La2MgHf intermetallic in #123 by r²SCAN -> density of states at the Fermi energy 0.98 per eV per atom
LaMg2Zn intermetallic in #63 by r²SCAN -> density of states at the Fermi energy 0.69 per eV per atom
Mg2HfZn6 in Immm by r²SCAN -> density of states at the Fermi energy 0.33 per eV per atom
Nb2Mn3Pt4 in C2/m by r²SCAN -> density of states at the Fermi energy 0.55 per eV per atom